First-principles data

* InGaO3 (space group R32): SevenNet-0 (machine-learned potential) unit-cell volume (hexagonal axes, 30 atoms) 348.6 Å³
* Hf2Ti7 (space group Amm2): PET-OMat-S (machine-learned potential) volume of the unit cell 329.9 Å³, number of formula units Z 2, volume per atom 18.33 Å³
* Fe<sub>3</sub>MnPtNi<sub>7</sub> (space group Pmmm, #47): r2SCAN+rVV10 conventional cell volume (Z = 1) 138.4 Å³
* K2AsP2 (space group Fmmm): r2SCAN+rVV10 volume of the conventional unit cell 1155 Å³, number of formula units Z 8
* LiPF6 (space group Fm-3m): optB88-vdW volume of the unit cell (32 atoms) 392.1 Å³, volume per atom 12.25 Å³
* BaRuNiAs<sub>2</sub> (space group I-4m2, #119): GGA-PBEsol cell volume V 198.5 Å³, number of formula units Z 2
* ScZr<sub>2</sub>Al (space group Fm-3m, #225): PET-OMat-S (machine-learned potential) cell volume 337.1 Å³, number of formula units Z 4
* LaNi<sub>2</sub>P<sub>2</sub> (space group I4/mmm, #139): GGA-PBEsol volume of the unit cell 149.1 Å³, number of atoms in the cell 10
* In2Al3P4Sb (space group Cm): GGA-PBEsol conventional cell volume 475.7 Å³, number of formula units Z 2
* Hf<sub>4</sub>Tl<sub>3</sub> (space group P6/mmm, #191): PET-OMat-S (machine-learned potential) unit cell volume 159.5 Å³, number of atoms in the cell 7
* MoCu3 (space group Pm-3m): AM05 (remark: not the ground state) volume of the unit cell 50.82 Å³, number of atoms in the cell 4, volume per atom 12.70 Å³
* Ga2SnGeS6 (space group Fdd2): GGA-PBE conventional cell volume 4062 Å³, number of atoms in the cell 160
* ZrRhIrGa (space group I-4m2): r2SCAN meta-GGA unit cell volume 125.3 Å³, number of atoms in the cell 8
* CdZn<sub>3</sub>Si<sub>4</sub>As<sub>8</sub> (space group P1, #1): HSE06 hybrid DFT volume of the unit cell 356.3 Å³, number of formula units Z 1, volume per atom 22.27 Å³
* Cs<sub>2</sub>CdI<sub>4</sub> (caesium tetraiodocadmate) (space group Fd-3m, #227): r2SCAN+rVV10 unit cell volume (Z = 8) 2990 Å³, volume per atom 53.39 Å³
* CsInSn2Te6 (space group P1): HSEsol cell volume V (10 atoms) 388.5 Å³